First-principles data

According to r2SCAN+rVV10, a (11-20)-oriented AsHgInSe surface (R3m, no. 160) (outermost layer AsHgInSe, subsurface AsHgInSe) has a tensile surface stress τ averaged over in-plane directions of 0.5 N/m.
At the r²SCAN level, the (20-1) surface of Sc5HfN4 (C2/m) (ending in half a plane of Sc over 2 N) shows a tensile surface stress τ averaged over in-plane directions of 0.1 N/m.